Calculated properties

With r²SCAN, we obtain for As7BiGa8 (No. 216) an average atomic volume at 300 K of 23.99 Å3/atom, a mass density at 300 K of 5.59 g/cc, a bulk modulus without zero-point or thermal effects of 66 GPa, a bulk modulus K at T = 0 K of 65 GPa, a bulk modulus K at T = 300 K of 64 GPa and a Cp(300 K) of 376 J/(mol K).

Calculations on Fe5Ta4Zn (No. 123) with r²SCAN yield an energy above the ground-state hull of 86 meV/atom, a cohesive energy of 5.68 eV/atom, a density of states at the Fermi energy of 0.51 per eV per atom, an unenhanced Sommerfeld coefficient γ of 11.9 mJ/(mol K²), a D_calc of 12.74 g/cc and a spin-orbit-corrected formation energy per atom of -0.024 eV/atom.

With PBEsol+DMFT, we obtain for LiLaCoAl2 (P4/mmm) an electronic specific-heat coefficient γ of 8.645 mJ/(mol K²).

With r²SCAN, we obtain for Hf4Ti3 (No. 176) an energy above the ground-state hull of 49 meV/atom, a cohesive energy of 5.61 eV/atom, a density of states at the Fermi energy of 0.85 per eV per atom, an unenhanced Sommerfeld coefficient γ of 14.07 mJ/(mol K²), a D_calc of 10.07 g/cc and a spin-orbit-corrected formation energy per atom of 0.035 eV/atom.

Calculations on LaInSe2 (Amm2) with PET-OMAD-S (machine-learned potential) yield a min. optical phonon freq. at Γ (imag. as negative) of 29.96 cm-1, a linear CTE α_avg (300 K) of 15.39 ppm/°C, an overall Grueneisen parameter (T = 300 K) of 1.560, a heat capacity at constant pressure (300 K) of 99.64 J/(mol K) and a standard entropy at 298.15 K of 180.32 J/(mol K).

Calculations on ordered Hf0.5Ti0.5In0.5Ga0.5 (No. 99) with PBEsol+DMFT yield an electronic specific-heat coefficient γ of 4.210 mJ/(mol K²).

Calculations on AsNb3Te3 (No. 176) with r²SCAN yield an energy above the ground-state hull of 0.0 meV/atom, a cohesive energy of 4.78 eV/atom, a density of states at the Fermi energy of 0.35 per eV per atom, an unenhanced Sommerfeld coefficient γ of 5.81 mJ/(mol K²), a D_calc of 7.16 g/cc and a spin-orbit-corrected formation energy per atom of -0.632 eV/atom.

With r²SCAN, we obtain for ordered Hg0.5Zn0.5S (No. 33) a constant-volume heat capacity at 50 K of 17.0 J/(mol K), a constant-volume heat capacity at 100 K of 29.6 J/(mol K), a constant-volume heat capacity at 200 K of 42.2 J/(mol K), a constant-volume heat capacity at 298 K of 46.0 J/(mol K), a constant-volume heat capacity at 600 K of 48.8 J/(mol K) and a constant-volume heat capacity at 1000 K of 49.6 J/(mol K).